First-principles data

Sm3GaO6 (Cmc21) | r2SCAN+rVV10 (remark: 4f moments left out) | total magnetic moment 0.00 μB per formula unit
tetragonal FeTe (I-4m2) | r²SCAN (remark: the magnetic order is undecided) | total spin moment 0.00 μB per formula unit
orthorhombic FeBrCl (Cmc21) | r2SCAN+U+rVV10 | total magnetic moment 0.00 μB/formula unit
orthorhombic V2Fe3Rh3 (Pmmm) | r²SCAN | total spin moment 6.17 μB per formula unit
K2EuGeSe5 (P21/c) | HSE | net magnetic moment per formula unit 7.00 μB
Li4Ge (Pnma) | r²SCAN | magnetic moment per formula unit 0.00 μB
cubic PbFeO3 (Pm-3m) | r²SCAN (remark: the magnetic order is undecided) | magnetic moment per formula unit 3.99 μB
MnNi2 (I41/amd) | DFT-LDA | magnetic moment per formula unit 4.01 μB
rhombohedral Gd3CoAu5 (R-3) | PBE+U (remark: another spin order may be lower) | magnetic moment per formula unit 20.44 μB
Cr4AgZnTe4Se4 (Imm2) | WC (remark: another spin order may be lower) | total spin moment per formula unit 11.32 μB
monoclinic Ba2PuO6 (C2/m) | r²SCAN | net magnetic moment 2.00 μB/formula unit
NiVF6 (R-3) | GGA-PBEsol (remark: not the ground state) | total magnetic moment 3.00 μB/formula unit